First-principles data

Within r²SCAN, the (0 1 0) face of calcium gallium oxide Ca6Ga2O (P21/c, #14) (terminated by Ca over Ca and Ga) is found to have an E_surf of 0.54 J/m^2. Within r2SCAN+rVV10 and r2SCAN, the mercury cadmium telluride HgCd3Te4 (P-43m, #215) is found to have a frequency of the most intense IR-active phonon of 135 cm-1, an absolute infrared intensity of the most intense band of 605 km/mol, a total IR intensity of 1032 km/mol and a wavenumber of the highest-lying longitudinal polar phonon of 161 cm-1. Within WC, Cr2Rh2CoNi intermetallic (Pm, #6) (remark: doubtful: it includes the strain energy of another functional's geometry) is found to have an E_f of -0.05 eV/atom. Zn3AsI3 (Pm, #6) was studied in r2SCAN+rVV10, where its energy above the hull (EAH) equals 0.0 meV/atom, its cohesive energy (E_coh) equals 2.30 eV/atom, its crystal density equals 5.09 g cm⁻³ and its spin-orbit-corrected formation energy per atom equals -0.505 eV/atom. Within r²SCAN, SrPd4CuIn2 intermetallic (R-3m, #166) is found to have a magnitude of the Cu quadrupole coupling constant of 8.58 MHz, a max. NQR freq. (Cu) of 4.29 MHz, an electric field gradient Vzz at In of 10.2 ×10²¹ V/m², an In-site field-gradient asymmetry parameter of 0.00, a magnitude of the In quadrupole coupling constant of 190 MHz and a max. NQR freq. (In) of 31.6 MHz. Within r²SCAN, GaOF (P41212) is found to have an rms vibrational amplitude of gallium along a single axis at T = 0 K of 0.038 Å, an rms vibrational amplitude of oxygen along a single axis at T = 0 K of 0.054 Å and an rms vibrational amplitude of fluorine along a single axis at T = 0 K of 0.060 Å. C14H19N3 (P21) was studied in r2SCAN+rVV10, where its energy above the hull (EAH) equals 158 meV/atom, its cohesive energy (E_coh) equals 4.68 eV/atom and its crystal density equals 1.25 g cm⁻³. KCaMoF6 (P-31c) was studied in r2SCAN+U, where its net magnetic moment μ equals 0.33 μB per atom. Within r2SCAN+rVV10, non-crystalline SiN0.538 (density 2.270 g/cm³) (remark: a learned potential made the glass) is found to have a vibrational specific heat (harmonic, T = 500 K) of 0.911 J/g·K and a vibrational specific heat (harmonic, T = 600 K) of 0.955 J/g·K. ZrGa2Al3 (C2/c) was studied in r²SCAN, where its reflectivity (450 nm) equals 63 %, its reflectivity (550 nm) equals 62 %, its reflectivity (633 nm) equals 61 % and its reflectivity (650 nm) equals 62 %. the magnesium nickel silicide MgNi6Si4 (P-6m2, #187) was studied in r²SCAN, where its real relative permittivity (n² − k²) at 633 nm equals 3.8 and its imaginary part of the dielectric constant at a wavelength of 633 nm equals 16. AgCuZnSiTe4 (I-4, #82) was studied in r2SCAN+rVV10 with HSE06 band edges (remark: only lower bounds), where its p-type Fermi-level pinning energy relative to the valence band maximum equals -0.08 eV and its n-type doping limit (E_CBM − EF) equals 0.75 eV.